1. VW (Pm-3m): r2SCAN formation energy from the elements -0.08 eV atom⁻¹
2. Tl2VI4Br2 (C2/m): r2SCAN+U+rVV10 formation energy from the elements -0.64 eV atom⁻¹
3. ZnAl2S4 (Fd-3m): r2SCAN formation energy from the elements -1.20 eV atom⁻¹
4. Mg2Pt3Ga2 (R-3m): r2SCAN formation energy from the elements -0.80 eV atom⁻¹
5. Y2FeS5 (P21/c): r2SCAN+rVV10 formation energy from the elements -1.63 eV atom⁻¹
6. VSb3Te8 (R-3m): rev-vdW-DF2 formation energy from the elements -0.09 eV atom⁻¹
7. In2BP3O12 (P63/m): revPBE formation energy from the elements -1.95 eV atom⁻¹
8. Cu8Fe2O5(PO4)4 (C2): r2SCAN+U formation energy from the elements -1.63 eV atom⁻¹
9. Eu5Nb4O15 (P-3m1): r2SCAN formation energy from the elements -3.18 eV atom⁻¹
10. Ti4CuC3 (P63/mmc): r2SCAN formation energy from the elements -0.75 eV atom⁻¹
11. NaAgAs (Imm2): r2SCAN formation energy from the elements -0.31 eV atom⁻¹
12. C14 TiCr2 (P63/mmc): LDA formation energy from the elements -0.09 eV atom⁻¹
13. NaLiV2S4 (P-3m1): TM formation energy from the elements -1.23 eV atom⁻¹
14. Zr2SiN4 (Cmce): r2SCAN formation energy from the elements -1.63 eV atom⁻¹
15. MgCd5S2Te4 (P3m1): PBEsol formation energy from the elements -0.51 eV atom⁻¹
16. Pd3TeSe5 (R3): rev-vdW-DF2 (remark: doubtful: it includes the strain energy of another functional's geometry) formation energy from the elements -0.30 eV atom⁻¹